Q: What does r²SCAN+rVV10 give for CoSi₂(111)/Cu₃NbSe₄(110) (remark: this method failed a lab check: work of separation)?
A: The separation work is 0.97 J m-2.